{"compound": "PuAgCs2Br6", "space_group": "Fm-3m, No. 225", "method": "HSE06", "computed electronic band gap [eV]": 3.1}
{"compound": "gallium sesquioxide (Ga2O3)", "space_group": "Cmc21, No. 36", "method": "r2SCAN shifted to the HSE06 gap", "RI (long-wavelength limit)": 1.68, "optical permittivity ε_opt": 2.83, "real part of the complex refractive index at 589 nm": 1.71, "long-wavelength refractive-index anisotropy": 0.031, "birefringence at a wavelength of 589 nm": 0.031, "Vd": 38, "experiment": "Ga2O3 (C2/m): refractive index = 1.88 (single crystal, at 980 nm, higher of two values); Ga2O3 (β, C2/m): electronic permittivity = 3.57"}